DFT (r2SCAN) predicts that La4RuPd (C2/c) has a Vzz(Ru) of 2.10 ×10²¹ V/m², a (Vxx − Vyy)/Vzz at the Ru site of 0.54, a magnitude of e²qQ/h at the Ru site of 23.3 MHz, a highest nuclear quadrupole resonance frequency of ruthenium of 6.66 MHz, a Vzz(Pd) of -4.74 ×10²¹ V/m² and a (Vxx − Vyy)/Vzz at the Pd site of 0.87.